Simulation summary

Formula  Space group  Method  Result
potassium yttrium tetrafluoride  P4/mmm  PBEsol  Hill-averaged shear modulus GH 36.38 GPa; E_VRH 92.80 GPa; single-crystal elastic constant C11 145.4 GPa; single-crystal elastic constant C12 55.15 GPa; single-crystal elastic constant C13 32.47 GPa
ScZrSi₄  F4̄3m  MACE-MPA-0 (machine-learned potential)  Hill-averaged shear modulus GH 22.16 GPa; E_VRH 62.23 GPa; single-crystal elastic constant C11 136.7 GPa; single-crystal elastic constant C12 94.03 GPa; single-crystal elastic constant C44 22.74 GPa; ν_VRH 0.404